Computed values

| Formula | Symmetry | Method | Cell volume (6 atoms) [Å³] |
|---|---|---|---|
| CaHN | I4mm, no. 107 | DFT-PBEsol | 68.73 |